Simulation summary

Pt2SeS (P-4m2), at 300 K | r²SCAN | median free path ℓ of the phonons that carry heat: 220 nm | median vg of heat-carrying phonons: 2.4 km/s | median phonon lifetime (heat-carrying modes): 82 ps
NbLi8O6 (P-1), calculated at 300 K | r²SCAN | median free path ℓ of the phonons that carry heat: 19 nm | median vg of heat-carrying phonons: 4.6 km/s | median phonon lifetime (heat-carrying modes): 3.6 ps
BiAgY4S8 (R3m), calculated at 300 K | r2SCAN+rVV10 | median free path ℓ of the phonons that carry heat: 55 nm | median vg of heat-carrying phonons: 1.8 km/s | median phonon lifetime (heat-carrying modes): 20 ps
Hg2Ge2As3P (C2), calculated at 600 K | r2SCAN+rVV10 | median free path ℓ of the phonons that carry heat: 4.9 nm | median vg of heat-carrying phonons: 1.8 km/s | median phonon lifetime (heat-carrying modes): 3.4 ps
TiGd2O5 (P21/c), calculated at 300 K | r²SCAN | median free path ℓ of the phonons that carry heat: 35 nm | median vg of heat-carrying phonons: 2.7 km/s | median phonon lifetime (heat-carrying modes): 14 ps
YScO2Te (P21/m), at 600 K | r²SCAN | median free path ℓ of the phonons that carry heat: 12 nm | median vg of heat-carrying phonons: 2.6 km/s | median phonon lifetime (heat-carrying modes): 5.0 ps
UScS3 (Cmcm), calculated at 300 K | r²SCAN | median free path ℓ of the phonons that carry heat: 22 nm | median vg of heat-carrying phonons: 2.4 km/s | median phonon lifetime (heat-carrying modes): 12 ps
Cr4GaCuSe8 (F-43m), calculated at 300 K | r²SCAN | median free path ℓ of the phonons that carry heat: 110 nm | median vg of heat-carrying phonons: 2.4 km/s | median phonon lifetime (heat-carrying modes): 34 ps
Zn2SrAs2 (P-3m1), calculated at 300 K | r²SCAN | median free path ℓ of the phonons that carry heat: 47 nm | median vg of heat-carrying phonons: 2.3 km/s | median phonon lifetime (heat-carrying modes): 18 ps
Mn5Si3-type Zr5Si3, calculated at 300 K | r²SCAN | median free path ℓ of the phonons that carry heat: 100 nm | median vg of heat-carrying phonons: 3.6 km/s | median phonon lifetime (heat-carrying modes): 31 ps
ZnTe6O13 (R-3), calculated at 300 K | r²SCAN | median free path ℓ of the phonons that carry heat: 14 nm | median vg of heat-carrying phonons: 2.3 km/s | median phonon lifetime (heat-carrying modes): 6.6 ps
SrBaSi (Pnma), calculated at 300 K | r²SCAN | median free path ℓ of the phonons that carry heat: 18 nm | median vg of heat-carrying phonons: 1.6 km/s | median phonon lifetime (heat-carrying modes): 11 ps